DFT results

L12 lanthanum tristannide in Pm-3m was studied in GGA-PBEsol, where its conventional cell volume (Z = 1) equals 105.6 Å³.
Hf3V3C5N in P4/mmm was studied in GGA-PBEsol, where its unit cell volume (Z = 1) equals 126.4 Å³.
Within GGA-PBEsol, SnSiO4 in F-43m is found to have a unit-cell volume of 537.7 Å³, a number of formula units Z of 4 and a volume per atom of 22.40 Å³.
Ca3MnCuO5 in Imm2 was studied in HSE06, where its unit-cell volume (Z = 2) equals 246.3 Å³.
Within r²SCAN, Li2TiN2 in P-3m1 is found to have a cell volume V of 43.70 Å³ and a number of formula units Z of 1.
Within r²SCAN, Ca2NF in Fd-3m is found to have a unit cell volume of 979.2 Å³, a number of formula units Z of 16 and a volume per atom of 15.30 Å³.
La2Ga2ZnCd in P-3m1 was studied in r²SCAN+rVV10, where its unit cell volume equals 290.6 Å³ and its number of atoms in the cell equals 12.
Within HSE06, Nb2Ge3 in I4/mmm is found to have a unit cell volume of 162.9 Å³, a number of atoms in the cell of 10 and a volume per atom of 16.29 Å³.
Within r²SCAN+rVV10, RhNb2O7 in P42/mnm is found to have a unit cell volume of 468.0 Å³ and a number of formula units Z of 4.
Within r²SCAN+SOC, Rb4KF5 in I4/mmm is found to have a cell volume (20 atoms) of 434.5 Å³ and a volume per atom of 21.72 Å³.
Pt4Cu3 in I4/mmm was studied in r²SCAN, where its volume of the unit cell equals 191.7 Å³ and its number of formula units Z equals 2.
HfTa3Se5O3 in Pmm2 was studied in GGA-PBEsol, where its cell volume equals 231.1 Å³ and its number of atoms in the cell equals 12.